Simulation summary

Compound, Space group, Theory, Colour CIELAB (L*), Colour CIELAB (a*), Colour CIELAB (b*), Colour CIELAB (C*)
AlCCo2Y, "Cmcm, No. 63", r2SCAN, 76, 0.00, 2, 2
GaPdSb, "P4_2/mmc, No. 131", r2SCAN, 82, 5, -2, 5
CInSc2Y, "P4/mmm, No. 123", r2SCAN, 76, -2, -5, 6
MnTa2, "Cmcm, No. 63", r2SCAN, 82, 0.00, 0.00, 0.00
AuCeIn, "P-62m, No. 189", r2SCAN, 78, 3, 6, 7
As4NiRh, "P2_1/c, No. 14", r2SCAN, 80, 0.00, -1, 1
As3Cs2Mo3, "P-6m2, No. 187", r2SCAN+rVV10, 71, 2, 0.00, 2
Al2Co, "P-62m, No. 189", r2SCAN, 72, 2, -2, 3
LaPd4Ag2, I4/mmm, r2SCAN, 76, 1, 1, 1
Y6S5, C2/m, r2SCAN, 84, 0.00, 14, 14
Ga10Os3Tm2, "P4/mbm, No. 127", r2SCAN, 74, 0.00, -1, 1
GeIr4Zn2Zr, "P4/mmm, No. 123", r2SCAN, 75, 4, -5, 6
AgZn3Ga, Cmcm, r2SCAN, 90, -1, -3, 3
Nb7O9Sr, "P4/mmm, No. 123", r2SCAN, 73, -2, 5, 5
scandium monotelluride, "Fm-3m, No. 225", r2SCAN+rVV10, 45, 23, -16, 28
FeRuSiV, "F-43m, No. 216", r2SCAN, 79, 1, -2, 2
Sr2AgAu4Ga3, P-4m2, r2SCAN, 87, 0.00, 4, 4
AgAu4Cu3, "Pmma, No. 51", r2SCAN, 85, 0.00, 10, 10
AuCTi3, "P2_1/m, No. 11", r2SCAN, 78, 0.00, 6, 6
Mo14NbV, "Cmmm, No. 65", r2SCAN, 82, 0.00, 1, 1
AgAuIn2O4, "P-6m2, No. 187", r2SCAN, 51, 1, -5, 5
Sc3Te4, "Cmmm, No. 65", r2SCAN+rVV10, 66, -4, 6, 7
As4Ca2NiPd3, "P-4m2, No. 115", r2SCAN, 75, 5, 19, 20
SrGaSi, P63/mmc, r2SCAN, 67, -5, -9, 10